According to DFT-r2SCAN, Lu2B2O4SeS in Cm, no. 8 has a Lu-site bond distance averaged over the first neighbor shell of 2.549 angstrom.